Computed values

Task: estimate the r²SCAN+rVV10 result for 2H-tantalum disulphide.
Answer: magnitude of the S quadrupole coupling constant 6.02 MHz and max. NQR freq. (S) 3.01 MHz

Task: estimate the DFT (r2SCAN) result for CrIr$_2$Ni (space group I4/mmm).
Answer: magnitude of the Ni quadrupole coupling constant 11.6 MHz and max. NQR freq. (Ni) 5.79 MHz